Calculated properties

## HgZnGa$_{4}$O$_{8}$ (F$\bar{4}$3m), temperature: 300, bands: hse06, carriers: electrons, doping: 19
strained cells' levels (r²SCAN, without spin-orbit coupling) results
electron deformation potential: 6.4 eV

## PtS2 (P-3m1)
strained cells' levels (r²SCAN, without spin-orbit coupling) results
electron deformation potential: 2.0 eV

## clinopyroxene MgGeO3 (C2/c)
strained cells' levels (r²SCAN, without spin-orbit coupling) results
electron deformation potential: 3.4 eV

## Sc2SeS2 (Fddd), temperature: 600, bands: hse06, carriers: electrons, doping: 19
strained cells' levels (r²SCAN, without spin-orbit coupling) results
electron deformation potential: 3.3 eV

## silicon monoselenide (Pnma)
strained cells' levels (r²SCAN, without spin-orbit coupling) results
electron deformation potential: 3.0 eV